r²SCAN predicts that CuAu4 (I4/mmm) has a ρλ along the worst axis of 9.28 ×10⁻¹⁶ Ω m².
HSE06+BSE gives Ca<sub>2</sub>LaNbO<sub>6</sub> (calcium lanthanum niobium oxide) (C2/m, No. 12) (remark: doubtful) a binding energy of the first direct exciton of 0.984 eV, a lowest optically allowed excitonic transition energy of 4.262 eV and a BSE refractive index at 589 nm of 2.133.
r²SCAN gives intermetallic RuIrPd<sub>2</sub> (R3m, No. 160) a PDOS(E<sub>F</sub>) of ruthenium 4d orbitals per eV per atom of Ru of 1.55, a PDOS(E<sub>F</sub>) of iridium 5d orbitals per eV per atom of Ir of 1.12 and a PDOS(E<sub>F</sub>) of palladium 4d orbitals per eV per atom of Pd of 0.86.
HISS+SOC predicts that Au<sub>6</sub>InSb (gold indium antimonide) (Pmm2, No. 25) has a theoretical bandgap of 0.00 eV.